DFT results

r2SCAN+rVV10 run on WS2(0001) with a cubic CdS(111)A overlayer finished: work of separation = 0.35 J m⁻², d_min (film–substrate) = 3.19 Å, interfacial dipole shift = 0.30 eV
r2SCAN+rVV10 with HSE06 band edges run on trigonal Pr2O3(0001)/tetragonal BaTiO3(110) heterojunction, fit 3 (remark: 4f levels left out) finished: valence band lineup (Pr2O3 measured from BaTiO3) = -0.576 eV, conduction band lineup (Pr2O3 measured from BaTiO3) = 1.33 eV